When SrMg₅Sn₂ (Immm) is calculated with r²SCAN, the average atomic basin volume of strontium from Bader analysis is 23.1 Å^3, the average atomic basin volume of magnesium from Bader analysis is 12.5 Å^3 and the average atomic basin volume of tin from Bader analysis is 58.6 Å^3.
When Co₃Ru₇ (C2/m) is calculated with GGA-PBEsol, the E_f is 0.14 eV per atom.
When LaRh2Zn9 (I41/amd) is calculated with r²SCAN, the plasma frequency is 3.29 eV, the √⟨v_F²⟩ is 3.93 ×10⁵ m/s, the interconnect figure of merit ρλ is 19.3 ×10⁻¹⁶ Ω m², the minimum plasma energy ħω_p is 3.16 eV, the ω_p,max is 3.36 eV and the electrical resistivity times electron mean free path (ρ·λ) for transport along the best axis is 18.4 ×10⁻¹⁶ Ω m².
We ran r²SCAN on Ti₂Ru₃IrAl₂ (P4/mmm) and found that its E_f is -0.91 eV per atom.
We ran r²SCAN on Ca2Pd3Au (R-3m) and found that its Pd 4d orbital occupancy per atom is 9.5, its mean energy of the filled palladium 4d states measured from the Fermi level is -2.71 eV, its Au 5d orbital occupancy per atom is 9.7 and its mean energy of the filled gold 5d states measured from the Fermi level is -4.86 eV.
When Na₄CePu₃S₈ (R-3m) is calculated with r²SCAN, the magnetic polarization J is 0.48 T.
We ran r2SCAN+rVV10 on KTlSiS₃ (C2/m) and found that its m*_h,b is 0.46 m₀, its effective mass of holes at an angle of 6° to [10−1] is 2.3 m₀ and its effective mass of holes at an angle of 15° to [101] is 2.8 m₀.
When CB electrons in alpha-NaAlH₄ is calculated with HSE06 + spin-orbit coupling, the maximum power factor divided by relaxation time at 300 K is 24 ×10¹⁰ W/(m K² s), the maximum power factor divided by relaxation time at 600 K is 73 ×10¹⁰ W/(m K² s) and the maximum power factor divided by relaxation time at 900 K is 120 ×10¹⁰ W/(m K² s).
We ran r2SCAN + spin-orbit coupling on holes in Ag2CdSiSe2S2 (Fmm2) (remark: The undoped crystal's own electrons and holes change the coefficient by 10 μV/K or more up to 10¹⁸ per cm³ at 900 K, and the second set's often at heavier doping and lower temperature too. Those values hang on the gap, and on giving electrons and holes the same relaxation time. r2SCAN usually makes a gap too narrow. HSE06 gives these bands a gap of 1.54 eV) and found that its maximum power factor divided by relaxation time at 300 K is 9.3 ×10¹⁰ W/(m K² s), its maximum power factor divided by relaxation time at 600 K is 23 ×10¹⁰ W/(m K² s) and its maximum power factor divided by relaxation time at 900 K is 35 ×10¹⁰ W/(m K² s).
When WSe₂ (P-6m2) (at 600 K) is calculated with r2SCAN+rVV10, the median speed of heat-carrying phonons along the lowest-κ direction is 1.3 km s⁻¹ and the τ_median of heat carriers along the axis of smallest κ is 120 ps.
When Mn4InGeC2 (P-6m2) is calculated with r²SCAN, the imaginary part of the dielectric constant due to interband transitions at 0.5 eV is 50, the imaginary part of the dielectric constant due to interband transitions at 0.75 eV is 41, the imaginary part of the dielectric constant due to interband transitions at 1 eV is 25, the imaginary part of the dielectric constant due to interband transitions at 1.25 eV is 20, the imaginary part of the dielectric constant due to interband transitions at 1.5 eV is 27 and the imaginary part of the dielectric constant due to interband transitions at 2 eV is 28.
When Mg₂Cu₂Zn (C2/c) is calculated with r²SCAN (remark: metallic, and in good metals electrons carry most of the heat), the bulk modulus divided by modulus of rigidity is 2.27, the speed of longitudinal sound waves is 4.81 km s⁻¹, the S-wave velocity V_S is 2.53 km s⁻¹, the average acoustic velocity is 2.83 km s⁻¹, the Debye temperature θ_D is 337 K and the theoretical minimum κ_L is 0.88 W/m-K.